Computed values

formula  space group  functional  result
RbMg4LuSb4  P2/m  PBEsol  unit cell volume 287.8 Å³; number of formula units Z 1
CsHS  P21/m  MACE-MPA-0 (machine-learned potential)  unit cell volume 186.6 Å³; number of atoms in the cell 6; volume per atom 31.11 Å³
PtIr6Sb6Te4S6  P1  r²SCAN+rVV10  unit cell volume (Z = 1) 469.4 Å³
HfTiSi2O8  Immm  PBEsol  unit cell volume 231.2 Å³; number of formula units Z 2
CsKCO3  P63/mmc  r²SCAN  unit cell volume 211.8 Å³; number of formula units Z 2; volume per atom 17.65 Å³
Cu7SnBi  P4/nmm  r²SCAN  unit cell volume 279.0 Å³; number of atoms in the cell 18
Ga4GeSb2Te  I-42m  r²SCAN  unit cell volume (16 atoms) 443.0 Å³; volume per atom 27.69 Å³
Ba2Y2O5  C2/m  r²SCAN+SOC  unit cell volume 312.7 Å³; number of formula units Z 2
Cr2TiNb10VO8  P4/mmm  r²SCAN  unit cell volume 288.2 Å³; number of formula units Z 1
A15 Nb3Te  -  vdW-DF3-opt2  unit cell volume (Z = 2) 145.8 Å³; volume per atom 18.23 Å³
Dy2TeSe2  Pnma  r²SCAN+rVV10  unit cell volume 524.4 Å³; number of formula units Z 4
tetragonal KN3  I4/mcm  HSE06+D3  unit cell volume (Z = 4) 255.2 Å³
LaPdAs  I41md  SevenNet-l3i5 (machine-learned potential)  unit cell volume (Z = 4) 277.5 Å³
Li4GeO4  Cmcm  r²SCAN  unit cell volume (Z = 4) 342.0 Å³; volume per atom 9.500 Å³
Sc5O  C2/c  r²SCAN  unit cell volume (24 atoms) 489.1 Å³
Sc2RuIn  P4/mmm  r²SCAN  unit cell volume 77.32 Å³; number of formula units Z 1
LiCaF3  Cmcm  PET-MAD-S 1.6 (machine-learned potential)  unit cell volume (Z = 4) 252.5 Å³
NiTa2F12  P-1  rVV10  unit cell volume (15 atoms) 203.3 Å³; volume per atom 13.55 Å³
Lu4NH4  R-3m  r²SCAN+rVV10  unit cell volume (hexagonal axes) 352.1 Å³; number of formula units Z 3; volume per atom 13.04 Å³
La5Sc4Ag4  I4/m  r²SCAN  unit cell volume (26 atoms) 730.1 Å³
Ni4GeSi3  P21  PBE  unit cell volume 201.7 Å³; number of atoms in the cell 16; volume per atom 12.60 Å³
FeSi-type PdGa  -  LDA  unit cell volume 113.0 Å³; number of formula units Z 4
Cu4Cd2SiGeS8  Pm  PBEsol  unit cell volume 303.9 Å³; number of formula units Z 1
rhombohedral LaCuO3  -  SevenNet-l3i5 (machine-learned potential)  unit cell volume (hexagonal axes, Z = 6) 353.9 Å³